DFT results

formula & symmetry & system & method & formation energy (E$_{F}$ = E$_{g}$/2) [eV] \\
\hline
Mg$_{2}$GeO$_{4}$ & Pnma & nitrogen at the oxygen position, 4c site (0.41, 0.25, 0.29), most favorable growth conditions for this defect & r²SCAN with HSE06 band edges & 3.44 \\